First-principles data

compound; symmetry; functional; remark; net magnetic moment [μB/formula unit]
Ag1 Au1 Zr1; I4mm; r2SCAN; the magnetic order is undecided; 0.4
TiTaFe3Al; P63mc; r2SCAN; -; 4.19
Au1 O6 Sr2 Ta1; I4/m; r²SCANh; -; 0.00
Ba3 O5 Sc2 Te1; P4/mmm; r2SCAN; -; 0.00
Mo3 W1; Fm-3m; r2SCAN; -; 0.00
Hg3 Rb1; P6_3/mmc; r2SCAN; -; 0.00
Y3CuAs2O2; C2/m; r²SCAN+rVV10; -; 0.00
F9 K3 Mn2 Ni1; P6_3/mmc; r2SCAN; -; 0.00
Ga3 Ni1 O3; P6_3/m; r2SCAN; -; 0.00
Au1 Mn1 Rh1 Ta1; I-4m2; HSE06; -; 0.00
Ag1 P1 Sr1; P6_3/mmc; HSE06; -; 0.00
Li2ZnGe; F-43m; PBE; -; 0.00
As2 Se3 Si3; R-3m; r²SCAN+rVV10; -; 0.00
C5 Mo3 Zr2; P-6m2; r2SCAN; -; 0.00
Nb5 Sc1 Sn2; P-4m2; PBEsol; -; 0.00
F2 Li1 Lu1 O1; P2_1/m; r2SCAN; -; 0.00
Cr2 O9 S1; Cmmm; PBE; -; 0.33
Pt3PdFe4; P4mm; HLE17; another spin order may be lower; 13.38
Ni2 Pd1 Sc6; P-3m1; r2SCAN; -; 0.00
As2 Pd7 Sb1; I4/mmm; r2SCAN; -; 0.00
CaTiVO5; Pmn21; r2SCAN; -; 0.00
Co5 Cu2 Ta1; I4/mmm; BEEF-vdW; "doubtful: the result may owe much to the strain of another method's geometry; another spin order may be lower"; 5.71
Cs2MnI6; Fm-3m; HSE06; doubtful: the cell isn't fully relaxed; 3.00
Na2GeB6Bi; P-3m1; r²SCAN+rVV10; -; 0.00
In14 Nb1 Te14; P-1; r²SCAN+rVV10; the magnetic order is undecided; 3.00
Ba10O9; P4/mmm; r²SCAN+rVV10; -; 0.00
Br4 F1 Na2 Sc1; I4/m; r²SCAN+rVV10; -; 0.00
Mo2 Nb5 Ta5; C2/m; r2SCAN; -; 0.00
Cr1 O9 W2; P4/mmm; PBEsol; -; 0.26
B6 Hf2 Ni21; Fm-3m; PBEsol; -; 0.00
ZnInAsTe; R3m; r²SCANh; -; 0.00
As1 Fe1 O4; Imma; r²SCAN+U; -; 0.00